Simulation summary

At the r2SCAN meta-GGA level, AcZnSbO5 (space group C2/c) shows an energy above the hull (EAH) of 6 meV per atom, a crystal binding energy relative to isolated atoms of 5.07 eV per atom, a ρ_calc of 7.38 g/cm³ and a formation energy per atom including spin-orbit coupling of -2.343 eV per atom.